First-principles data

BaGaAlO4 (space group C2, No. 5) by HSE → cell volume 431.5 Å³, number of atoms in the cell 28
ScGe2SbSe2S3 (space group Cm) by optPBE-vdW → unit cell volume (Z = 2) 445.0 Å³, volume per atom 24.72 Å³
Ce3Ni13B2 (space group P6/mmm) by r²SCAN → cell volume V 228.8 Å³, number of formula units Z 1, volume per atom 12.71 Å³
RuSi15C16 (space group I-43m, No. 217) by r²SCAN → cell volume V (Z = 2) 672.0 Å³
Be15NiSe16 (space group C2/m, No. 12) by r2SCANh → conventional cell volume 1055 Å³, number of atoms in the cell 64
BaCd2N2 (space group P-3m1, No. 164) by PET-OMAD-S (machine-learned potential) → conventional cell volume (5 atoms) 87.48 Å³, volume per atom 17.50 Å³
LuPd3 (space group Pm-3m) by vdW-DF-cx → cell volume V 65.24 Å³, number of formula units Z 1
La2NiSb (space group Amm2, No. 38) by HSE → unit cell volume (8 atoms) 221.6 Å³, volume per atom 27.70 Å³
MoNi (space group P4/nmm, No. 129) by AM05 → unit cell volume 51.58 Å³, number of formula units Z 2
AgBiTeCl2 (space group Cmcm, No. 63) by GGA-PBEsol → unit cell volume (Z = 4) 555.0 Å³
La2RhPt6B (space group R-3m, No. 166) by r²SCAN → unit cell volume (hexagonal axes) 556.5 Å³, number of atoms in the cell 30
Zn2H4C(CO3)2 (space group Cm) by r²SCAN → conventional cell volume (Z = 2) 312.3 Å³, volume per atom 10.41 Å³